{"compound": "BiBrSe", "space_group": "P6_3mc, No. 186", "system": "two-dimensional crystal, 4-layer slab", "method": "r2SCAN+D3(BJ)", "cleaving energy [J/m^2]": 0.27}
{"compound": "Li2O9S2V", "space_group": "I4cm, No. 108", "method": "r2SCAN+U", "mn* parallel to the (001) plane [m0]": 10, "effective electron mass in the c direction [m0]": 7.2}